{"compound": "amorphous Hf71Si29 oxynitride with 43% N", "method": "r2SCAN+rVV10", "remark": "a learned potential made the glass", "specific mass [g cm⁻³]": 8.03}
{"compound": "Al1 C2 Hf2 Ta1", "space_group": "P6_3/mmc", "method": "r²SCAN", "volumetric mass density [g cm⁻³]": 11.22, "formation energy ΔEcp relative to the most competing phases [meV atom⁻¹]": 39, "cohesive energy per atom [eV/atom]": 7.41, "DOS at the Fermi level [per eV per atom]": 0.33}
{"compound": "Fe3 Pd1", "space_group": "Fm-3m", "method": "r²SCAN", "volumetric mass density [g cm⁻³]": 8.83, "cohesive energy per atom [eV/atom]": 4.51, "DOS at the Fermi level [per eV per atom]": 0.62}
{"compound": "amorphous Zr35Ta30Hf18La17 oxide", "method": "r2SCAN+rVV10", "remark": "a learned potential made the glass", "gravimetric density [g cm⁻³]": 7.182, "Young's modulus [GPa]": 110.956, "cation coordination number (mean)": 6.482, "mean nearest-neighbour bond distance [Å]": 2.164, "ΔE_form [eV/atom]": -3.505}